Computed values

When B1 ScS is calculated with r2SCAN meta-GGA, the heat capacity at constant pressure at 300 K is 46.8 J/(mol K), the specific heat at 300 K is 0.608 J/(g K) and the electrons part of heat capacity is 0.8 J/(mol K).

When InPt2Gd (P63/mmc) is calculated with r2SCAN meta-GGA, the energy above hull is 0.0 meV/atom, the cohesive energy is 5.48 eV/atom, the states at Fermi level is 0.48 per eV per atom, the unenhanced Sommerfeld coefficient is 4.48 mJ/(mol K²), the density is 13.41 g/cm³ and the formation energy with spin-orbit coupling is -0.997 eV/atom.